AM05 predicts that hexagonal manganese iridium cobalt germanide (Mn2IrCoGe2) (space group P-6m2) has a volume of the unit cell of 77.23 Å³ and a number of atoms in the cell of 6.
r2SCAN gives Cs2TlScCl6 (space group P4/mmm) a volume of the unit cell (10 atoms) of 336.4 Å³.